crystal, space group, method, unit cell volume [Å³], number of atoms in the cell
UReB4, P-3m1, r²SCAN, 122.3, 12